PET-OMat-S (machine-learned potential) run on MnBaCs2Br6 (P-3m1), lattice parameters set to Cs2SrMnBr6 values (remark: without LO-TO splitting) finished: maximum zone-center phonon frequency (no LO-TO splitting) = 177 cm^-1
PET-OMat-S (machine-learned potential) run on Na2LiSbSe4 (I-4) (remark: without LO-TO splitting) finished: maximum zone-center phonon frequency (no LO-TO splitting) = 371 cm^-1
r2SCAN+rVV10 run on SnYTe3 (C2/m) (remark: has imaginary modes; without LO-TO splitting) finished: maximum zone-center phonon frequency (no LO-TO splitting) = 174 cm^-1
r²SCAN run on ZnGa2GeN4 (I-42m) (remark: without LO-TO splitting) finished: maximum zone-center phonon frequency (no LO-TO splitting) = 734 cm^-1